DFT results

With r²SCAN, we obtain for Na4Pa3UN8 in R-3m a volume of the unit cell (hexagonal axes, Z = 3) of 740.6 Å³ and a volume per atom of 15.43 Å³.
Calculations on KSbBr4 in C2/m with rev-vdW-DF2 yield a unit cell volume of 417.4 Å³, a number of atoms in the cell of 12 and a volume per atom of 34.78 Å³.
With PET-OMat-S (machine-learned potential), we obtain for TiNiSi4 in No. 166 a volume of the conventional unit cell (hexagonal axes) of 267.1 Å³ and a number of formula units Z of 3.
With PBEsol, we obtain for RbMnSb in P4/nmm (remark: not the ground state) a volume of the conventional unit cell of 182.4 Å³ and a number of atoms in the cell of 6.
Calculations on olivine-type cadmium orthogermanate in No. 62 with r²SCAN yield a unit-cell volume of 385.0 Å³, a number of atoms in the cell of 28 and a volume per atom of 13.75 Å³.
Calculations on Co3TiO5 in No. 5 with r2SCAN+U yield a conventional cell volume of 371.5 Å³, a number of formula units Z of 4 and a volume per atom of 10.32 Å³.
With rev-vdW-DF2, we obtain for PbVO2(SeO3)F in No. 61 a conventional cell volume (Z = 8) of 1044 Å³.
With r²SCAN, we obtain for Ti2SbP in No. 194 a volume of the unit cell of 144.2 Å³ and a number of atoms in the cell of 8.
Calculations on Li4Pt2CdZn in No. 115 with r²SCAN yield a volume of the unit cell (8 atoms) of 117.2 Å³.
Calculations on Bi2Ge3O9 in No. 176 with PBEsol yield a unit-cell volume of 415.9 Å³ and a number of formula units Z of 2.
Calculations on Na6CdSi2 in No. 12 with r²SCAN yield a volume of the unit cell of 461.5 Å³ and a number of formula units Z of 2.
With PBE, we obtain for La2HfO5 in No. 63 a unit cell volume of 477.4 Å³, a number of atoms in the cell of 32 and a volume per atom of 14.92 Å³.
With rVV10, we obtain for C10H6As4O4 in Fmmm a volume of the conventional unit cell (96 atoms) of 1432 Å³.
With r²SCAN, we obtain for BaZnSb2 in No. 129 a unit cell volume of 243.0 Å³ and a number of atoms in the cell of 8.
Calculations on KMg4Bi3 in No. 166 with PBEsol+D3 yield a unit cell volume (hexagonal axes, 24 atoms) of 738.5 Å³.
With PET-OMAD-S (machine-learned potential), we obtain for NbTaC2 in No. 160 a conventional cell volume (hexagonal axes, 12 atoms) of 165.8 Å³ and a volume per atom of 13.81 Å³.
With r²SCAN, we obtain for spinel ZnTi2O4 a unit-cell volume of 605.4 Å³, a number of atoms in the cell of 56 and a volume per atom of 10.81 Å³.
With PBE, we obtain for AgCuF8 in C2/m a cell volume V (Z = 2) of 312.2 Å³.
With LDA, we obtain for Ba3SrO4 in No. 65 a unit cell volume of 306.6 Å³ and a number of formula units Z of 2.
Calculations on BiPoBr in No. 166 with rev-vdW-DF2 yield a volume of the conventional unit cell (hexagonal axes, Z = 6) of 657.4 Å³ and a volume per atom of 36.52 Å³.
With r²SCAN, we obtain for CsKHgTe2 in No. 119 a conventional cell volume (Z = 2) of 406.0 Å³.
With CHGNet 0.3.0 (machine-learned potential), we obtain for Ti2Sn3O10 in No. 65 a volume of the conventional unit cell of 710.2 Å³ and a number of formula units Z of 4.
Calculations on Cu2ThSb2 in No. 164 with PBEsol yield a unit cell volume (Z = 1) of 113.3 Å³ and a volume per atom of 22.65 Å³.
Calculations on NaCuS in No. 194 with r²SCAN yield a unit-cell volume (Z = 2) of 106.1 Å³.